Computed values

r2SCAN+rVV10 gives orthorhombic RbMg₃CdSb₃ (Pmm2, orthorhombic) an elastic constant (C44) of 7.8 GPa, an elastic constant (C55) of 7.4 GPa and an elastic constant (C66) of 16.1 GPa.
r2SCAN predicts that hexagonal Y₃PdGa₅ (P6̄2m, hexagonal) has a reflectance (450 nm) of 55 %, a reflectance (550 nm) of 56 %, a reflectance (633 nm) of 57 % and a reflectance (650 nm) of 58 %.
HSE06 predicts that cubic NH₄BPO₄F (P2₁3, cubic) has a theoretical least direct gap of 7.86 eV and a theoretical band gap with spin-orbit coupling of 7.81 eV.
r2SCAN gives orthorhombic strontium zinc oxysulfide (SrZnOS) (Pbca, orthorhombic) a formation energy of -2.04 eV/atom.
r2SCAN+rVV10 predicts that monoclinic Sc₂I₂Cl (C2/m, monoclinic) has a volume of 31.3 Å³/atom.
HSE06 gives hexagonal LaIr₃Zn₂ (P6/mmm, hexagonal) a formation energy of -0.49 eV/atom.
r2SCAN gives orthorhombic sodium lutetium germanate (NaLuGeO₄) (Pnma, orthorhombic) an electron density of states mass of 0.42 m_e, an effective density of conduction states at 300 K of 6.9e+18 per cm³, a distance to the next conduction band of 1.24 eV, a hole mass of 4.3 m_e, a hole density of states mass of 5.8 m_e and an effective density of valence states at 300 K of 3.5e+20 per cm³.
r2SCAN predicts that trigonal Ce₂(CN₂)N₂ (P3̄m1, trigonal) (at 300 K) has a frequency below which heat is carried (90%) of 157 cm-1.